Calculated properties

r2SCAN meta-GGA gives tetragonal YRhBC (P4/nmm) a shortest B–C bond length of 1.49 angstrom, a shortest Rh–B bond length of 2.22 angstrom and a shortest Y–C bond length of 2.41 angstrom.

r2SCAN meta-GGA gives tetragonal Ba8Pd5Au (I-4) a shortest Ba–Pd bond length of 3.16 angstrom and a shortest Ba–Au bond length of 3.27 angstrom.

r2SCAN+rVV10 gives BaAu2F12 (P-4m2) a shortest Au–F bond length of 1.89 angstrom and a shortest Ba–F bond length of 2.78 angstrom.

r2SCAN+rVV10 gives monoclinic Na4Cd3(CO3)4(OH)2 (P2_1/c) a shortest H–O bond length of 0.98 angstrom, a shortest C–O bond length of 1.26 angstrom, a shortest Cd–O bond length of 2.19 angstrom and a shortest Na–O bond length of 2.30 angstrom.

r2SCAN meta-GGA predicts that rhombohedral Mg4Pd2CuAu (R-3m) has a shortest Mg–Pd bond length of 2.70 angstrom, a shortest Mg–Cu bond length of 2.72 angstrom and a shortest Mg–Au bond length of 2.76 angstrom.

r2SCAN meta-GGA predicts that orthorhombic Li2CuInF8 (Cmmm) has a shortest Cu–F bond length of 1.87 angstrom, a shortest In–F bond length of 2.01 angstrom and a shortest Li–F bond length of 2.01 angstrom.

r2SCAN meta-GGA predicts that monoclinic Ta2Fe3Pt4 (C2/m) has a shortest Fe–Pt bond length of 2.69 angstrom, a shortest Ta–Pt bond length of 2.72 angstrom and a shortest Ta–Fe bond length of 2.73 angstrom.

r2SCAN meta-GGA gives tetragonal PrFe2Ge2 (I4/mmm) a shortest Fe–Ge bond length of 2.48 angstrom and a shortest Pr–Ge bond length of 3.14 angstrom.